First-principles data

Y2O2Te (yttrium oxytelluride) (space group No. 139); HSE06 hybrid DFT; calculated minimum direct band gap 3.03 eV; calculated E_gap with SO coupling 1.63 eV; calculated SOC-corrected minimum direct gap 2.76 eV
BaAlPaO5 (space group No. 15); r2SCAN meta-GGA; Pa 5f PDOS per atom integrated over occupied states 1.5; centroid of the occupied Pa 5f PDOS (E_VBM = 0) -1.55 eV; O 2p PDOS per atom integrated over occupied states 4.9; centroid of the occupied O 2p PDOS (E_VBM = 0) -1.68 eV
Sr6Ni5O15 (space group R32); r²SCAN+U and HSE06; clamped-ion dielectric permittivity ε(∞) 4.88; lattice contribution to the static dielectric constant 11.6; index of refraction 2.21; birefringence 0.465; below-gap reflectance 0.142; electronic polarizability 43.4 Å³ per formula unit
Zr5Ge3 (space group No. 193), (10-11) facet, terminated by a half layer of Zr, with Ge beneath; r2SCAN meta-GGA; E_surf 1.97 J m⁻²
AuCl (aurous chloride) (space group No. 141); r²SCAN+rVV10; hull distance 9 meV atom⁻¹; cohesive energy per atom 2.87 eV per atom; ρ_calc 7.95 g/cm3; formation energy E_f calculated with spin–orbit coupling (SOC) -0.280 eV per atom; vs expt.: cohesive energy 526 kJ/mol (heats of formation), density 7.6 g/cm³, formation enthalpy -35.2 kJ/mol, or -0.182 eV/atom (298 K)
C10H10Fe (space group No. 14), 3 GPa; HSE06+D3; average electron effective mass 2.95 m_0
Cu2ZnSiS2Se2 (space group No. 5); DD-RSH-CAM; calculated minimum direct band gap 2.575 eV
CaGa2TeO6 (space group No. 15), electrons as charge carriers; r²SCAN + spin-orbit coupling; highest power factor normalised by the relaxation time at 300 K 12 ×10¹⁰ W/(m K² s); highest power factor normalised by the relaxation time at 600 K 20 ×10¹⁰ W/(m K² s); highest power factor normalised by the relaxation time at 900 K 24 ×10¹⁰ W/(m K² s)
SrHfO3 (space group Pnma), F on O's site, site 4c at 0.48 0.25 0.57; HSE06 hybrid DFT; (0/+) defect level above the top of the valence band 5.85 eV; (0/+) defect level below the bottom of the conduction band 0.01 eV
CaMg4Pd5 (space group No. 123); r2SCAN meta-GGA (remark: metallic, and in good metals electrons carry most of the heat); ratio of bulk to shear moduli (K/G) 4.16; longitudinal speed of sound 4.27 km/s; transverse wave speed c_T 1.82 km/s; v_m 2.06 km/s; Debye temperature θ_D 240 K; κ_min 0.67 W m-1 K-1
LaNi2Ga5 (space group No. 71); r2SCAN meta-GGA; Fermi-level density of states 0.32 per eV per atom
MnPt6Ga (space group No. 123); r2SCAN meta-GGA; wavelength of the reflectance dip 520 nm; dip reflectivity R_dip 57 %